compound & space group & method & energy of formation [eV/atom] \\
\hline
hexagonal CaCuNi4 & P-6m2 & GGA-PBEsol & -0.10 \\
cubic AuCaNa & F-43m & r2SCAN meta-GGA & -0.43 \\